Simulation summary

r2SCANh run on AcTe [#225] finished: conventional cell volume = 300.2 Å³, number of formula units Z = 4
HSE06 run on FrScTe2 [#194] finished: cell volume V = 294.1 Å³, number of atoms in the cell = 8
HSE06+D3 run on CClAs [I4mm] finished: unit-cell volume = 222.0 Å³, number of formula units Z = 2
PBEsol run on Pt2Al3 [#164] finished: unit cell volume = 79.35 Å³, number of formula units Z = 1, volume per atom = 15.87 Å³
r2SCAN run on CsNaSn2 [P21/c] finished: cell volume (32 atoms) = 1379 Å³
r2SCAN+SOC run on RbLiBr2 [#166] finished: unit-cell volume (hexagonal axes, 12 atoms) = 358.8 Å³
PET-MAD-S 1.6 (machine-learned potential) run on B3AlP2As2 [Cm] finished: cell volume (16 atoms) = 233.3 Å³
r2SCAN run on SrZrGeO5 [#15] finished: conventional cell volume = 452.2 Å³, number of formula units Z = 4, volume per atom = 14.13 Å³
r2SCAN run on MnBe2P2 [#115] finished: unit cell volume = 75.95 Å³, number of atoms in the cell = 5
r2SCAN+rVV10 run on LiGeSbSe3 [#31] finished: unit-cell volume (Z = 2) = 274.6 Å³
r2SCAN run on Ti2PdAuAl2 [#187] finished: unit cell volume = 95.58 Å³, number of formula units Z = 1, volume per atom = 15.93 Å³
PBEsol+D3(BJ) run on CaCd2Sb2 [P-3m1] finished: unit cell volume (Z = 1) = 131.8 Å³, volume per atom = 26.36 Å³
r2SCAN run on La2RhAu2 [#12] finished: cell volume V (20 atoms) = 498.4 Å³, volume per atom = 24.92 Å³
PBEsol run on InGa2AlP4 [#6] finished: unit cell volume = 173.8 Å³, number of atoms in the cell = 8
r2SCAN+rVV10 run on Li5PO [C2/m] finished: cell volume (28 atoms) = 323.4 Å³, volume per atom = 11.55 Å³
WC run on Zn3S2Te [P3m1] finished: cell volume V = 132.2 Å³, number of atoms in the cell = 6
r2SCAN+rVV10 run on LaNi4Bi12 [Im-3] finished: volume of the unit cell = 890.5 Å³, number of formula units Z = 2
r2SCAN run on Pd2AuSn2 [P3m1] finished: cell volume V = 97.55 Å³, number of atoms in the cell = 5
PBEsol run on Ni3Si4 [#12] finished: unit-cell volume (14 atoms) = 173.8 Å³
vdW-DF-cx run on Co2Ni2InSnSb2 [#25] finished: cell volume V (Z = 1) = 136.0 Å³
SevenNet-l3i5 (machine-learned potential) run on Fe3Co3Pt2Ni2 [#99] finished: unit cell volume (10 atoms) = 122.9 Å³, volume per atom = 12.29 Å³
HSE06 run on Sc3IrPt2 [C2/m] finished: unit cell volume (12 atoms) = 208.0 Å³, volume per atom = 17.34 Å³
PBEsol run on CaLa4Zn5 [P4/mmm] finished: conventional cell volume = 249.3 Å³, number of formula units Z = 1
vdW-DF run on rhombohedral Al4C3 [R-3m] finished: unit cell volume (hexagonal axes, 21 atoms) = 251.3 Å³